Simulation summary

orthorhombic Rb$_{2}$NbSeBr$_{3}$F$_{2}$ (Fmm2) was studied in HISS, where its unit cell volume (36 atoms) equals 1123 Å³. orthorhombic BaCa$_{2}$F$_{6}$ (Immm) was studied in PET-MAD-S 1.6 (machine-learned potential), where its unit cell volume equals 278.8 Å³, its number of formula units Z equals 2 and its volume per atom equals 15.49 Å³. Within PET-MAD-S 1.6 (machine-learned potential), hexagonal MgTlGe (P6$_{3}$mc) is found to have a unit cell volume of 159.0 Å³ and a number of atoms in the cell of 6. Within GGA-PBEsol, wurtzite zinc selenide (P6$_{3}$mc) is found to have a unit cell volume (Z = 2) of 89.24 Å³. hexagonal rhenium diboride (P6$_{3}$/mmc) was studied in revPBE, where its conventional cell volume (6 atoms) equals 55.50 Å³ and its volume per atom equals 9.250 Å³. trigonal SiGe (P3m1) was studied in GFN1-xTB (tight binding), where its conventional cell volume equals 138.3 Å³ and its number of formula units Z equals 3. WSi2 (Fm-3m) was studied in MACE-MPA-0 (machine-learned potential), where its unit cell volume equals 195.4 Å³ and its number of formula units Z equals 4. tetragonal CaPd$_{2}$Si$_{2}$ (I4/mmm) was studied in r²SCAN, where its unit cell volume equals 173.7 Å³, its number of formula units Z equals 2 and its volume per atom equals 17.37 Å³. MoSI (F-43m) was studied in r²SCAN, where its volume of the unit cell equals 1148 Å³ and its number of formula units Z equals 16. Within PET-OMat-S (machine-learned potential), double perovskite cesium sodium lanthanum chloride is found to have a unit cell volume of 1390 Å³, a number of atoms in the cell of 40 and a volume per atom of 34.76 Å³. tetragonal BaCu$_{2}$O$_{2}$ (I4$_{1}$/amd) was studied in GGA-PBEsol, where its unit cell volume (Z = 4) equals 320.4 Å³. Within rVV10, trigonal SnZr$_{2}$S$_{3}$Se$_{3}$ (P3m1) is found to have a unit-cell volume of 223.7 Å³ and a number of atoms in the cell of 9.